With PBEsol+DMFT, we obtain for AuLa2Ni2 (space group Cmmm, #65) an electronic specific heat coefficient of 12.340 mJ/(mol K²).
Calculations on IrNi8 (space group I4/mmm, #139) with r2SCAN yield a CV,m at 50 K of 36.0 J/(mol K), a CV,m at 100 K of 119.7 J/(mol K), a CV,m at 200 K of 188.1 J/(mol K), a CV,m at 298 K of 207.0 J/(mol K), a CV,m at 600 K of 219.6 J/(mol K) and a CV,m at 1000 K of 223.2 J/(mol K).
With r2SCAN, we obtain for Cu5IrMg6 (space group Cmmm, #65) an E_hull of 83 meV per atom, an atomisation energy per atom of 3.19 eV/atom, an electronic DOS g(EF) of 0.34 per eV per atom, a γ_band of 9.7 mJ/(mol K²), a ρ of 6.01 g cm⁻³ and a formation energy per atom including spin-orbit coupling of -0.116 eV/atom.
Calculations on Cu3TiZn4 (space group P4/mmm, #123) with r2SCAN yield an E_hull of 57 meV per atom, an atomisation energy per atom of 2.89 eV/atom, an electronic DOS g(EF) of 0.35 per eV per atom, a γ_band of 6.56 mJ/(mol K²) and a ρ of 7.83 g cm⁻³.